We ran vdW-DF-cx on the (100) surface plane of Ba₂AgSbO₆ [I4/m, No. 87] (11.2 Å film) and found that its surface EA is 5.2 eV. We ran r2SCAN+U shifted to the HSE06 gap on MnVO3 [P-1] and found that its calculated blueshift of the absorption onset from the bandgap is 0.04 eV, its optical absorption edge at 10 μm⁻¹ (direct transitions only) is 2.89 eV, its direct optical absorption coefficient α at λ = 589 nm is 0.00 per μm and its limiting efficiency of a 0.5-micrometre-thick solar cell based on the direct absorption spectrum is 8.4 %. We ran r2SCAN+rVV10 on Cs₂LiPS₄ [P1̄, No. 2] and found that its minimum P–S interatomic distance is 2.04 Å, its minimum Li–S interatomic distance is 2.41 Å and its minimum Cs–S interatomic distance is 3.39 Å. We ran DFT (r2SCAN) on Cs3Ac3PuO8 [R-3m] and found that its electron m* (∥ c) is 20 m_e. When HfTeH₂ [R3m, No. 160] is calculated with PET-OMAD-S (machine-learned potential) (remark: without LO-TO splitting), the highest optical phonon frequency at Γ is 1337 cm⁻¹. When NaInSe2 [R-3m] is calculated with PBE0@PBE, the calculated Eg^dir is 2.688 eV. When Cu₃ScSe₃ [R3̄, No. 148] is calculated with DFT (r2SCAN), the compression modulus is 71 GPa. When Pd₆Ag₅S [Immm, No. 71] is calculated with DFT (r2SCAN), the Im ε_inter at ħω = 3 eV is 11 and the Im ε_inter at ħω = 5 eV is 5.3. When Ce₂ThB₆C₃ [R3̄m, No. 166] is calculated with DFT (r2SCAN), the theoretical density is 7.08 g/cm³, the formation energy with respect to competing phases is -11 meV per atom, the cohesive energy Ec is 6.76 eV atom⁻¹ and the DOS(EF) is 0.35 per eV per atom. We ran DFT (r2SCAN) on Ag₅Au₃Al₆ [Amm2, No. 38] (remark: doubtful: the cell and its end members may not have kept one structure) and found that its alloy formation enthalpy from the I4/mmm parent compounds Au₄Al₃ and Ag₄Al₃ is -3.586 meV per atom. When O on N's site in Ho2Si4CN6 [P21/c] (site 4e at 0.26 0.53 0.78) is calculated with hybrid DFT (HSE06) (remark: 4f levels left out), the transition level ε(−/+) measured from the VBM is 3.48 eV and the transition level ε(−/+) measured down from the CBM is 0.95 eV. When GaAl(PO₄)₂ [C2, No. 5] is calculated with HSE06+D3, the calculated band gap is 7.1 eV. When Ca₂PdRuO₆ [C2/m, No. 12] is calculated with DFT (r2SCAN), the mean-field transition temperature TMF is 209 K and the spin wave (SW) bandwidth WSW is 435 meV. We ran DFT (r2SCAN) on TlV₅S₈ [Cm, No. 8] and found that its me* (18° from c*) is 3.6 m_e, its effective mass mn* for electrons 18° away from the a axis is 5.6 m_e and its b-axis electron effective mass is 13 m_e. We ran vdW-DF-C09 on TaMoNiAl [F-43m] and found that its lowest zone-center optical phonon frequency (negative if imaginary) is 171.1 cm⁻¹. We ran DFT (r2SCAN) on FeRu₆Al₅ [Cmmm, No. 65] and found that its resistivity × MFP, worst axis is 15.5 ×10⁻¹⁶ Ω m². We ran r2SCAN+rVV10 with HSE06 band edges on a tetragonal lanthanum copper oxyselenide (102)/tetragonal BaCu₂O₂(001) heterostructure and found that its valence band offset Ev(LaCuOSe) − Ev(BaCu₂O₂) is 0.618 eV and its conduction band offset Ec(LaCuOSe) − Ec(BaCu₂O₂) is 0.657 eV. When ScHfSb [P4/nmm, No. 129] is calculated with r2SCAN+rVV10, the magnetic moment is 0.0 μB/atom. When ZnMnAsO₆ [P3̄1c, No. 163] (at 300 K) is calculated with r2SCAN+U (remark: metallic, and in good metals electrons carry most of the heat; the lattice part leaves out scattering by electrons, so may be too high), the lattice thermal conductivity is 5.5 W/(m·K), the κ_lat without phonon-isotope scattering is 5.5 W/(m·K), the lattice thermal conductivity κL for 100 nm grains is 4.2 W/(m·K), the phonon thermal diffusivity is 1.8 mm²/s, the volumetric heat capacity at constant volume is 3.07 MJ/(m³ K) and the anharmonic phonon linewidth as a percentage of phonon frequency (weighted by heat capacity) is 2.2. When Rb₃Ac₂NpSe₆ [C2/m, No. 12] is calculated with r2SCAN+rVV10, the minimum Np–Se interatomic distance is 2.99 Å, the minimum Ac–Se interatomic distance is 3.11 Å and the minimum Rb–Se interatomic distance is 3.44 Å. We ran r2SCAN+rVV10 on Hg at the Ag position (site 1 of 2) in Ag₂CuAsS₄ [I4̄, No. 82] (1 in 8) and found that its calculated largest spacing between adjacent energy levels near the Fermi level is 0.290 eV and its calculated electronic gap between occupied and empty levels is 0.000 eV. We ran r2SCAN+rVV10 on P4/mmm Ba2Nb5O9(001) on F-43m BeTe(100), fit 2 and found that its shortest interatomic distance across the interface is 1.51 Å and its interfacial dipole is -1.95 eV. We ran DFT (r2SCAN) on YCo₁₂B₆ [R3̄m, No. 166] and found that its Y 4d contribution to N(EF) in states per eV per Y atom is 0.27, its Co 3d contribution to N(EF) in states per eV per Co atom is 0.75 and its B 2p contribution to N(EF) in states per eV per B atom is 0.16. When Ti₃Rh₂Ir [P4/mmm, No. 123] is calculated with DFT (r2SCAN), the Drude plasma frequency is 4.00 eV, the rms Fermi velocity ⟨v_F²⟩^(1/2) is 3.64 ×10⁵ m/s, the ρ0 × λ is 12.7 ×10⁻¹⁶ Ω m², the smallest principal plasma frequency is 3.15 eV, the largest principal plasma frequency is 4.36 eV and the figure of merit ρλ along the optimal transport axis is 10.7 ×10⁻¹⁶ Ω m². We ran DFT (r2SCAN) on ScZr₂In₃ [Cmmm, No. 65] and found that its Drude plasma frequency is 4.09 eV, its rms Fermi velocity ⟨v_F²⟩^(1/2) is 5.25 ×10⁵ m/s, its ρ0 × λ is 16.2 ×10⁻¹⁶ Ω m², its smallest principal plasma frequency is 3.37 eV, its largest principal plasma frequency is 4.46 eV and its figure of merit ρλ along the optimal transport axis is 14.0 ×10⁻¹⁶ Ω m². When BaMn₂As₂ [I4/mmm, No. 139] is calculated with hybrid DFT (HSE06), the calculated smallest valence-to-conduction band separation at the same k-point is 1.39 eV. We ran DFT (r2SCAN) on epsilon-Cu₃Sn [Pmmn, No. 59] and found that its C44 is 36.3 GPa, its C55 is 56.6 GPa and its C66 is 62.8 GPa. We ran DFT (r2SCAN) on In₃SeS₃ [I4̄3m, No. 217] and found that its absorption cross section per unit volume of a small sphere in water from 400 to 700 nm is 3.0 μm²/μm³ and its absorption cross section per unit volume of a small sphere in water from 700 to 1350 nm is 15 μm²/μm³. When Pd₄InSb [Pnma, No. 62] is calculated with DFT (r2SCAN), the antimony 5s occupation number per atom is 1.6, the occupied Sb 5s band center relative to the Fermi level is -10.26 eV, the antimony 5p occupation number per atom is 3.2 and the occupied Sb 5p band center relative to the Fermi level is -4.56 eV. We ran DFT (r2SCAN) on ScFe₂Si₂ [Pbcm, No. 57] and found that its average QTAIM atomic volume of Sc is 9.9 Å³, its average QTAIM atomic volume of Fe is 13.0 Å³ and its average QTAIM atomic volume of Si is 15.0 Å³. We ran DFT (r2SCAN) on La₃Cu₂Zn₉ [Immm, No. 71] and found that its compression modulus is 74 GPa. When a neutral native Sn interstitial in Sn₄Bi₂P [R3̄m, No. 166] (28-atom cell, from the pure elements) is calculated with hybrid DFT (HSE06) (remark: doubtful: it includes the strain energy of another functional's geometry), the defect formation enthalpy ΔHf is 1.1 eV.